Calculated properties

Rh₅InAl₄ (No. 123)
functional: PET-OMAD-S (machine-learned potential)
cell volume: 137.4 Å³
number of formula units Z: 1
volume per atom: 13.74 Å³

FeNiSi₈ (No. 65)
functional: BEEF-vdW
unit cell volume (20 atoms): 286.6 Å³
volume per atom: 14.33 Å³

Pt₄Mg₃In₅ (No. 215)
functional: GGA-PBEsol
conventional cell volume (Z = 1): 252.2 Å³

CaCd₂As₂ (No. 139)
functional: MACE-MPA-0 (machine-learned potential)
unit cell volume (Z = 2): 251.6 Å³

Ba₄RhAu (No. 12)
functional: SOGGA
cell volume V (12 atoms): 507.2 Å³
volume per atom: 42.27 Å³

Cs₂ZrSCl₄ (No. 123)
functional: r²SCAN
unit cell volume (Z = 1): 280.6 Å³

MnPtPd₂Ni₄ (No. 47)
functional: GGA-PBE
volume of the conventional unit cell: 104.2 Å³
number of formula units Z: 1

ordered In₀.₅Al₀.₅P₀.₂₅As₀.₇₅ (No. 35)
functional: MACE-MPA-0 (machine-learned potential)
conventional cell volume: 408.5 Å³
number of atoms in the cell: 16

GaAl₃N₄ (No. 8)
functional: PET-OMAD-S (machine-learned potential)
unit cell volume: 171.2 Å³
number of formula units Z: 2

BaPd₅ (No. 216)
functional: PET-OMat-S (machine-learned potential)
unit cell volume: 468.2 Å³
number of formula units Z: 4

GeSb₇ (No. 160)
functional: MACE-MPA-0 (machine-learned potential)
unit cell volume (hexagonal axes): 751.4 Å³
number of formula units Z: 3

Cu₂TiSn (No. 59)
functional: r²SCAN
conventional cell volume (8 atoms): 125.4 Å³